At the MACE-MPA-0 (machine-learned potential) level, Cu2CaSiSe4 in I-42m, no. 121 shows a lowest zone-center optical phonon frequency (negative if imaginary) of 38.31 cm-1.

According to r2SCAN+U+rVV10, ZrNiBr6 in P-31m, no. 162 has a net magnetic moment μ of 0.00 μB per atom.

According to HISS, Al2MnTe4 in I-42m, no. 121 (+2.25% shear deformation between [001] and [110]) has a net magnetic moment μ of 0.00 μB per atom.

According to DFT-r2SCAN, La2Rh4BiAs3 in P-4m2 has a mean imaginary part of the interband dielectric function from 800 to 2500 nm of 33.

According to r2SCAN+rVV10, VBaRbS4 in P21/m, no. 11 has an elastic modulus c11 of 34.2 GPa, an elastic modulus c12 of 7.9 GPa, an elastic modulus c13 of 14.2 GPa, an elastic modulus c22 of 49.9 GPa, an elastic modulus c23 of 11.6 GPa and an elastic modulus c33 of 35.7 GPa.

At the DFT (LDA) level, ZnBe2Ca2SrSi3 in Cmcm, no. 63 shows a formation energy of -0.40 eV atom⁻¹.

At the DFT-r2SCAN level, Sc6NiRu2 in Fmmm shows a ħω_p of 1.85 eV, a root mean square (RMS) electron velocity on the Fermi surface of 2.73 ×10⁵ m/s, a bulk resistivity × electron mean free path of 42.8 ×10⁻¹⁶ Ω m², a minimum plasma energy ħω_p of 1.26 eV, a largest principal plasma frequency of 2.49 eV and a resistivity × MFP along the best axis of 27.0 ×10⁻¹⁶ Ω m².

According to DFT-HSE06, RbAgBaBr4 in P21/m has a calculated Eg^dir of 4.11 eV and a calculated band gap in the presence of spin-orbit coupling of 4.06 eV.

According to r2SCAN+rVV10, FrN3H8 in C2221, no. 20 has an energy above the ground-state hull of 19 meV/atom, a ρ_calc of 3.48 g/cm³ and a heat of formation with spin-orbit effects included of -0.374 eV atom⁻¹.

At the r2SCAN+rVV10 level, EuGa2Te4 in Cccm shows a europium 5d density of states at the Fermi energy per eV per europium atom of 0.007, a europium 4f density of states at the Fermi energy per eV per europium atom of 1.55, a gallium 4s density of states at the Fermi energy per eV per gallium atom of 0.004, a gallium 4p density of states at the Fermi energy per eV per gallium atom of 0.002, a tellurium 5s density of states at the Fermi energy per eV per tellurium atom of 0.00 and a tellurium 5p density of states at the Fermi energy per eV per tellurium atom of 0.008.

According to DFT-HSE06, Y3RbTe8 in P21/c, no. 14 has a calculated Eg^dir of 0.83 eV.

At the DFT-r2SCAN level, the point defect Bi_Re in ReBaF6 in R-3m, no. 166 (on 1 of 8 sublattice sites) shows a cell spin magnetic moment of 20 μB and a largest local spin magnetic moment μ_spin of 1.735 μB.

According to HSE06, as a correction to r2SCAN+rVV10, the (110) surface of Mg2ZnSeS2 in Cmc21 has an E_vac − E_VBM (HSE06) of 7.01 eV and a depth of the HSE06 conduction band minimum below the vacuum level of 3.15 eV.

According to DFT-r2SCAN, Ti4C3O in Pm-3m has an atomic volume of 9.9 Å^3/atom.

According to r2SCAN+SOC, n-type carriers in VLuO4 in Cmcm, no. 63 has a Seebeck coefficient at room temperature and a carrier concentration of 1e+18 cm⁻³ of -540 μV/K, a Seebeck coefficient at room temperature and a carrier concentration of 1e+19 cm⁻³ of -344 μV/K, a Seebeck coefficient at room temperature and a carrier concentration of 1e+20 cm⁻³ of -161 μV/K and a Seebeck coefficient at room temperature and a carrier concentration of 1e+21 cm⁻³ of -46 μV/K.

At the DFT-r2SCAN level, a (110)-oriented CdHgMg2S4 surface in I-42m, no. 121 shows a surface energy per unit area of 0.51 J m⁻².